Calculated properties

r²SCAN predicts that CsAl5S8 [C2/m] has a volume of the conventional unit cell of 542.8 Å³ and a number of formula units Z of 2.
r²SCAN predicts that In2F3 [C2/m] has a volume of the conventional unit cell of 359.8 Å³, a number of atoms in the cell of 20 and a volume per atom of 17.99 Å³.
DFT-LDA gives BiAl3O6 [R3] a volume of the conventional unit cell (hexagonal axes, 30 atoms) of 294.0 Å³ and a volume per atom of 9.799 Å³.
PET-OMAD-S (machine-learned potential) predicts that Cs3As [Fm-3m] has a volume of the conventional unit cell of 648.9 Å³, a number of atoms in the cell of 16 and a volume per atom of 40.55 Å³.
DFT-LDA predicts that Rb5AgTe3 [P-62m] has a volume of the conventional unit cell (9 atoms) of 391.2 Å³.
SevenNet-0 (machine-learned potential) gives YNi2B2C [Fmmm] a volume of the conventional unit cell of 261.2 Å³ and a number of formula units Z of 4.
r2SCAN+rVV10 gives ScO(OH) [I4/m] a volume of the conventional unit cell (32 atoms) of 380.8 Å³.
DFT-LDA gives ordered Ga0.5Al0.5BN2 [Pmm2] a volume of the conventional unit cell of 74.95 Å³ and a number of atoms in the cell of 8.
PBE+D4 predicts that wurtzite AlN [P63mc] has a volume of the conventional unit cell (Z = 2) of 41.38 Å³ and a volume per atom of 10.35 Å³.
PET-OMat-S (machine-learned potential) gives WAs [P63mc] a volume of the conventional unit cell (Z = 2) of 70.61 Å³.
r²SCAN gives NaSr2Ir6B6 [Fddd] a volume of the conventional unit cell of 1795 Å³ and a number of formula units Z of 8.
r²SCAN gives ordered SnSe0.25Te0.75 [R-3m] a volume of the conventional unit cell (hexagonal axes, 24 atoms) of 743.2 Å³.
r²SCAN gives Ho2Pd2In [P4/mbm] a volume of the conventional unit cell of 214.5 Å³ and a number of formula units Z of 2.
r²SCAN predicts that HfCrRuAl [F-43m] has a volume of the conventional unit cell of 247.4 Å³ and a number of formula units Z of 4.
DFT-LDA gives InTe [C2/m] a volume of the conventional unit cell of 238.7 Å³ and a number of atoms in the cell of 8.
r²SCAN gives NbW2Mo8 [C2/m] a volume of the conventional unit cell of 349.2 Å³ and a number of atoms in the cell of 22.